DFT results

Task: estimate the DFT-HSE06 result for RbBaSb (rubidium barium antimonide) (space group P63/mmc).
Answer: calculated lowest direct band-gap energy E_dir 1.083 eV

Q: What does TASK give for NaLi3S2 (space group P-4m2)?
A: The calculated lowest direct band-gap energy E_dir is 5.269 eV.